Li2FeSnO4 (C2/c) by r2SCAN+U => sizes of spin moments (with spin-orbit coupling, Fe) 3.42 μB
NaCu2SnF8 (Cmmm) by r²SCAN => sizes of spin moments (with spin-orbit coupling, Cu) 0.42 μB, net spin moment (with spin-orbit coupling) 0.99 μB per formula unit
Li3Np3RuS8 (R-3m) by r²SCAN => sizes of spin moments (with spin-orbit coupling, Np) 3.19 μB, sizes of spin moments (with spin-orbit coupling, Ru) 0.54 μB, net spin moment (with spin-orbit coupling) 9.63 μB per formula unit
Rb2Y2PuS6 (C2/m) by r2SCAN+rVV10 => sizes of spin moments (with spin-orbit coupling, Pu) 3.77 μB
Fe3Co4Ir (P4/mmm) by r²SCAN => sizes of spin moments (with spin-orbit coupling, Co) 2.01 μB, sizes of spin moments (with spin-orbit coupling, Ir) 0.85 μB, net spin moment (with spin-orbit coupling) 17.34 μB per formula unit
Hf2CoAs (P21/m) by r²SCAN => sizes of spin moments (with spin-orbit coupling, Co) 0.77 μB
NpCoBeP2 (I-4m2) by r²SCAN => sizes of spin moments (with spin-orbit coupling, Np) 3.25 μB, net spin moment (with spin-orbit coupling) 3.40 μB per formula unit
AgNpZrS4 (Imma) by r²SCAN => sizes of spin moments (with spin-orbit coupling, Np) 3.35 μB